r²SCAN with HSE06 band edges gives V_O in lutetium zirconium oxide Lu4Zr3O12 in #1 (lattice site 1a (0.57 0.12 0.46), growth environment most favourable for its incorporation) (remark: further charges may be stable) a formation energy in the +2 charge state with the Fermi level at the valence band maximum of -6.93 eV, a formation energy in the +1 charge state with the Fermi level at the valence band maximum of -3.16 eV, a formation energy in the 0 charge state with the Fermi level at the valence band maximum of 1.04 eV, a formation energy in the -1 charge state with the Fermi level at the valence band maximum of 6.03 eV and a formation energy in the -2 charge state with the Fermi level at the valence band maximum of 11.27 eV.
PBE0 predicts that Hf_Zr-Ga_Zr in monoclinic zirconium oxide has an E(0/1-) - E_VBM of 1.16 eV.